W2AlB2 (space group P4/mbm, #127) | r2SCAN, harmonic, at constant volume | harmonic heat capacity at 298 K by r2SCAN: 95.0 J/(mol K)